Simulation summary

Within r2SCAN + spin-orbit coupling, LaTe₃ (Cmcm) (remark: The undoped crystal's own electrons and holes change the coefficient by 10 μV/K or more up to 10²¹ per cm³ at 300 K, up to 10²¹ at 600 K and up to 10²¹ at 900 K, and the second set's often at heavier doping and lower temperature too. Those values, of which some even have their sign reversed, hang on the overlap, and on giving electrons and holes the same relaxation time. r2SCAN can close a real gap. HSE06 gives these bands no gap) is found to have a undoped Seebeck coefficient (300 K) of -2 μV/K and a undoped Seebeck coefficient (600 K) of -4 μV/K.

CaCuAs (P63/mmc) was studied in HSE06 + spin-orbit coupling, where its undoped Seebeck coefficient (300 K) equals 440 μV/K, its undoped Seebeck coefficient (600 K) equals 197 μV/K and its undoped Seebeck coefficient (900 K) equals 133 μV/K.

CdSnSbAs (I2₁2₁2₁) was studied in HSE06 + spin-orbit coupling, where its undoped Seebeck coefficient (300 K) equals -71 μV/K, its undoped Seebeck coefficient (600 K) equals -63 μV/K and its undoped Seebeck coefficient (900 K) equals -63 μV/K.

cubic CsSnCl3 (Pm-3m) was studied in HSE06 + spin-orbit coupling, where its undoped Seebeck coefficient (600 K) equals 297 μV/K and its undoped Seebeck coefficient (900 K) equals 222 μV/K.

TeSe₂ (R-3m) was studied in r2SCAN + spin-orbit coupling (remark: The undoped crystal's own electrons and holes change the coefficient by 10 μV/K or more up to 10¹⁹ per cm³ at 300 K, up to 10²⁰ at 600 K and up to 10²⁰ at 900 K, and the second set's often at heavier doping and lower temperature too. Those values, of which some even have their sign reversed, hang on the gap, and on giving electrons and holes the same relaxation time. r2SCAN usually makes a gap too narrow. HSE06 gives these bands a gap of 0.25 eV), where its undoped Seebeck coefficient (300 K) equals -94 μV/K, its undoped Seebeck coefficient (600 K) equals -16 μV/K and its undoped Seebeck coefficient (900 K) equals -1 μV/K.

Within r2SCAN + spin-orbit coupling, CuBe₂GaTe₄ (I-42m) (remark: The undoped crystal's own electrons and holes change the coefficient by 10 μV/K or more up to 10¹⁸ per cm³ at 900 K, and the second set's often at heavier doping and lower temperature too. Those values hang on the gap, and on giving electrons and holes the same relaxation time. r2SCAN usually makes a gap too narrow. HSE06 gives these bands a gap of 1.37 eV) is found to have a undoped Seebeck coefficient (600 K) of -44 μV/K and a undoped Seebeck coefficient (900 K) of -16 μV/K.

ZrCuSiP (P4/nmm) was studied in HSE06 + spin-orbit coupling, where its undoped Seebeck coefficient (a, 900 K) equals -16 μV/K, its undoped Seebeck coefficient (c, 600 K) equals -3 μV/K and its undoped Seebeck coefficient (c, 900 K) equals -5 μV/K.

Within r2SCAN + spin-orbit coupling, K₂CuVS₄ (Fddd) (remark: The undoped crystal's own electrons and holes change the coefficient by 10 μV/K or more up to 10¹⁸ per cm³ at 900 K, and the second set's often at heavier doping and lower temperature too. Those values hang on the gap, and on giving electrons and holes the same relaxation time. r2SCAN usually makes a gap too narrow. HSE06 gives these bands a gap of 2.29 eV) is found to have a undoped Seebeck coefficient (a, 900 K) of 466 μV/K and a undoped Seebeck coefficient (b, 900 K) of -217 μV/K.

Within r2SCAN + spin-orbit coupling, Mg2C3 (C2/m) is found to have a undoped Seebeck coefficient (best conducting, 900 K) of -523 μV/K, a undoped Seebeck coefficient (second, 900 K) of -498 μV/K and a undoped Seebeck coefficient (third, 900 K) of -374 μV/K.

Within r2SCAN + spin-orbit coupling, Ag2CdSiTe2Se2 (Fmm2) (remark: The undoped crystal's own electrons and holes change the coefficient by 10 μV/K or more up to 10¹⁸ per cm³ at 600 K and up to 10¹⁹ at 900 K, and the second set's often at heavier doping and lower temperature too. Those values, of which some even have their sign reversed, hang on the gap, and on giving electrons and holes the same relaxation time. r2SCAN usually makes a gap too narrow. HSE06 gives these bands a gap of 0.91 eV) is found to have a undoped Seebeck coefficient (c, 300 K) of -736 μV/K, a undoped Seebeck coefficient (c, 600 K) of -391 μV/K and a undoped Seebeck coefficient (c, 900 K) of -284 μV/K.

CuPtGaO₄ (Imma) was studied in HSE06 + spin-orbit coupling, where its undoped Seebeck coefficient (900 K) equals -730 μV/K.

Within HSE06 + spin-orbit coupling, Ba₂MgBi₂ (Cmc2₁) is found to have a undoped Seebeck coefficient (a, 600 K) of -108 μV/K, a undoped Seebeck coefficient (a, 900 K) of -104 μV/K, a undoped Seebeck coefficient (b, 600 K) of -124 μV/K and a undoped Seebeck coefficient (b, 900 K) of 13 μV/K.